First-principles data

Task: estimate the r²SCAN result for orthorhombic Ba2O4Ti (space group Fmm2).
Answer: largest squared coupling factor of the longitudinal thickness mode 28.8 %, largest d_33 over all crystal orientations 59.3 pC/N, largest e_33 over all crystal orientations 5.14 C/m², maximum effective transverse piezoelectric coefficient e31,f 3.94 C/m², largest g_33 over all crystal orientations 72.7 mV m/N and maximum piezoelectric energy-harvesting FOM (e31,f)²/(ε_0ε_r) 18.6 GPa

Task: estimate the r²SCAN result for wurtzite LiBr (space group P63mc).
Answer: largest squared coupling factor of the longitudinal thickness mode 5.5 %, largest d_33 over all crystal orientations 16.3 pC/N, largest e_33 over all crystal orientations 0.29 C/m², maximum effective transverse piezoelectric coefficient e31,f 0.27 C/m², largest g_33 over all crystal orientations 328.1 mV m/N and maximum piezoelectric energy-harvesting FOM (e31,f)²/(ε_0ε_r) 1.6 GPa

Q: What does r²SCAN give for LiCaMgAlS4 (space group Pc)?
A: The largest squared coupling factor of the longitudinal thickness mode is 20.7 %, the largest d_33 over all crystal orientations is 46.9 pC/N, the largest e_33 over all crystal orientations is 1.00 C/m², the maximum effective transverse piezoelectric coefficient e31,f is 1.30 C/m², the largest g_33 over all crystal orientations is 349.8 mV m/N and the maximum piezoelectric energy-harvesting FOM (e31,f)²/(ε_0ε_r) is 18.3 GPa.

Task: estimate the r²SCAN result for NaZnAlS3 (space group Pmn21).
Answer: largest squared coupling factor of the longitudinal thickness mode 4.1 %, largest d_33 over all crystal orientations 8.7 pC/N, largest e_33 over all crystal orientations 0.48 C/m², maximum effective transverse piezoelectric coefficient e31,f 0.41 C/m², largest g_33 over all crystal orientations 116.4 mV m/N and maximum piezoelectric energy-harvesting FOM (e31,f)²/(ε_0ε_r) 2.4 GPa

Q: What does r2SCAN+U, with HSE06's ε∞ give for trigonal F6LiMnV (space group P321)?
A: The largest squared coupling factor of the longitudinal thickness mode is 0.0 %, the largest g_33 over all crystal orientations is 6.5 mV m/N, the maximum piezoelectric energy-harvesting FOM (e31,f)²/(ε_0ε_r) is 1.0 GPa and the k²_max (thickness-shear mode) is 0.6 %.